First-principles data

LaInGe in Cmcm was studied in r2SCAN, where its CIELAB lightness equals 81, its CIELAB a* (+ red, − green) equals -3, its b* value equals 0.00 and its colour coordinate C* (CIELAB) equals 3.
Na3DyCl6 in P2_1/c was studied in HSE06 (remark: 4f levels left out), where its calculated bandgap equals 6.76 eV.
Within r2SCAN, ScTiS in P4/nmm is found to have a CIELAB lightness of 69, a CIELAB a* (+ red, − green) of 0.00, a b* value of -1 and a colour coordinate C* (CIELAB) of 1.
Mg8InSn4 in Pm-3m was studied in r2SCAN, where its ΔEf equals -0.16 eV/atom.
Within r²SCAN0+SOC, PbB2SnO6 in R-3 (+1% uniaxial strain along [0001]) is found to have a calculated Eg (direct) of 6.333 eV.
PtGe2 in Pnnm was studied in PBEsol + spin-orbit coupling, where its electron–phonon mass-enhancement parameter λ equals 0.38, its partial λ of the lowest three phonon branches relative to λ_tot equals 36 %, its Tc equals 0.15 K, its anisotropic Tc equals 0.17 K, its Tc^McMillan equals 0.18 K and its Allen-Dynes superconducting critical temperature equals 0.18 K.
Within r2SCAN, Ta3Ga2 in P4/mbm is found to have a real part of the relative permittivity at 633 nm of 3.3 and a dielectric loss factor ε″ at 633 nm wavelength of 18.
Within r2SCAN, TaNiCu in P-6m2 is found to have a N(EF) with SOC of 0.66 per eV per atom and a SOC-corrected cohesive energy of 5.42 eV/atom.
Within r2SCAN, a (10-11)-oriented ScMgAu2Si2 surface in P-6m2 (Au-terminated, with Si beneath and, on the other side, Sc-terminated, with Si beneath) is found to have a γ_avg of 1.31 J/m^2 and a directionally averaged mean tensile surface stress f of 0.0 N/m.
Within r2SCAN, Be2V2O7 in C2/c is found to have a minimum Be–O interatomic distance of 1.60 angstrom and a minimum V–O interatomic distance of 1.67 angstrom.
Within r2SCAN, a self-trapped hole in BiGaTeO6 in P312 (remark: no self-trapped carrier was found) is found to have a self-trapping energy EST of 0.00 eV.
Within r²SCAN + spin-orbit coupling, NaBi2PaS6 in R3 is found to have a r²SCAN bandgap including SOC of 1.22 eV.
Fe2(O2)F5 in Imma was studied in r²SCAN+U, where its n(Fe 3d) per atom summed over filled states equals 5.7, its occupied Fe 3d band centre relative to the VBM equals -6.62 eV, its n(O 2p) per atom summed over filled states equals 3.9, its occupied O 2p band centre relative to the VBM equals -6.02 eV, its n(F 2p) per atom summed over filled states equals 5.7 and its occupied F 2p band centre relative to the VBM equals -5.15 eV.
TlMnTc2O8 in C2/m was studied in r2SCAN, where its local magnetic moment on Mn equals 3.84 μB and its local magnetic moment on Tc equals -0.11 μB.
BaAg2PtSi in I4mm was studied in r2SCAN, where its calculated bandgap equals 0.00 eV.
Within r²SCAN+U, Y5Mo2O12 in C2/m is found to have a Mo-site Vzz of 8.12 ×10²¹ V/m², a η of the EFG at Mo of 0.29, a Mo quadrupolar coupling constant CQ (absolute value) of 4.32 MHz and a position of the highest-frequency peak in the molybdenum NQR spectrum of 1.28 MHz.
Within r²SCAN+U, NiSc2TiO6 in R3 is found to have a Néel transition temperature of 3.6 K, a magnetic transition temperature from mean-field theory (MFT) of 4.3 K, a Curie–Weiss temperature of -0.43 K, a magnon energy bandwidth of 1.4 meV and a highest magnon speed of 0.45 km/s.
Within r²SCAN+rVV10 and r²SCAN, AgIn3Se5 in P1 (remark: signs depend on the cell's orientation) is found to have a d21 of 1.2 pC/N, a d22 of -0.2 pC/N, a d23 of 0.4 pC/N, a d24 of 3.3 pC/N, a d25 of -8.3 pC/N and a d26 of 4.4 pC/N.
Within PBEsol+DMFT, a (10-10) film of Ag2CrO2 (about 10 Å thick, with Cu for the outermost Ag) is found to have a maximum long-time d-shell magnetic moment in the paramagnetic phase of 2.881 μB and a maximum equal-time d-shell moment of 3.038 μB.
cubic ZnSe (110)/orthorhombic LaGaO3 (100) was studied in r²SCAN+rVV10, where its ideal work of separation (W_sep) equals 1.26 J/m^2, its shortest nearest-neighbour distance across the interface equals 1.99 angstrom and its interface dipole Δ equals 1.33 eV.
Within r2SCAN, Cs2Sr(SeO3)2 in R-3m is found to have an average volume per atom of 20.5 Å³/atom.
LiInThBr6 in P-31c was studied in r²SCAN+rVV10, where its distance to the convex hull equals 41 meV per atom, its atomisation energy per atom equals 3.78 eV/atom, its ρ equals 4.47 g/cm^3 and its spin-orbit-corrected formation energy per atom equals -1.605 eV/atom.
Ba4GaBi8 in Pmm2 was studied in r²SCAN+rVV10, where its minimum Ga–Bi interatomic distance equals 2.85 angstrom, its shortest Bi–Bi distance equals 3.14 angstrom, its minimum Ba–Bi interatomic distance equals 3.53 angstrom and its minimum Ba–Ga interatomic distance equals 3.74 angstrom.
Fe4Rh3Pt2 in C2/m was studied in r2SCAN, where its stiffness matrix element C44 equals 99.0 GPa, its stiffness matrix element C55 equals 57.2 GPa, its stiffness matrix element C66 equals 108 GPa, its stiffness matrix element C15 equals 38.7 GPa, its stiffness matrix element C25 equals -23.3 GPa and its stiffness matrix element C35 equals -28.1 GPa.
Cs2HgPu3O12 in P-1 was studied in r²SCAN+U, where its minimum Pu–O interatomic distance equals 1.77 angstrom, its minimum Hg–O interatomic distance equals 2.01 angstrom and its minimum Cs–O interatomic distance equals 3.13 angstrom.
A neutral vacant Li site in hexalithium uranate in R-3m (Li-rich) was studied in r2SCAN, where its defect formation enthalpy ΔHf equals 4.63 eV.
A vacant O site in K3B6O10Br in R3m (site 3a at 0 0 0.66) was studied in r²SCAN with HSE06 band edges (remark: further charges may be stable), where its emission FWHM at 300 K for electron capture in charge state +1 equals 1.05 eV.
Within r2SCAN, BaTe2O6 in Cmcm is found to have an a-axis thermal pressure coefficient at 300 K of 3.3 MPa/K, a thermal pressure slope ∂Pth/∂T along b at 300 K of 3.0 MPa/K and a compressive thermal stress along c per unit temperature rise in a fixed cell at 300 K of 3.1 MPa/K.
Within r2SCAN, La5IrAu2N in Cmc2_1 is found to have a calculated bandgap of 0.00 eV.
Within r²SCAN+rVV10, Fd-3m C(110) on Ama2 Sr2SnS4(100), fit 2 is found to have a shortest nearest-neighbour distance across the interface of 2.05 angstrom.
Within vdW-DF-cx, Ba3HfZrO7 in Cmcm (remark: doubtful: it includes the strain energy of another functional's geometry) is found to have an enthalpy of mixing ΔH_mix from the I4/mmm end members Ba3Hf2O7 and Ba3Zr2O7 of -0.287 meV per atom.
Hf4FeCo in I422 was studied in r2SCAN, where its net spin moment equals 0.00 μ_B/atom.